Computed values

We ran DFT-r2SCAN on VH2 on 4H-SiC(000-1) and found that its specific interface energy γ_i is 0.81 J/m2. When VAu2 on Ge(110) is calculated with DFT-r2SCAN, the specific interface energy γ_i is 0.79 J/m2. When Hf2Cu on Ge(110) is calculated with DFT-r2SCAN, the specific interface energy γ_i is -0.34 J/m2. We ran DFT-r2SCAN on RuGa on diamond(111) and found that its specific interface energy γ_i is 3.00 J/m2. When MoNi3 on InAs(001) is calculated with DFT-r2SCAN, the specific interface energy γ_i is 0.84 J/m2. We ran DFT-r2SCAN on Pt2Si on InP(110) and found that its specific interface energy γ_i is 0.650 J/m2. We ran DFT-r2SCAN on TiAl on CdS(0001) and found that its specific interface energy γ_i is -0.42 J/m2. When LaRu2 on SiGe(001) is calculated with DFT-r2SCAN, the specific interface energy γ_i is -0.87 J/m2.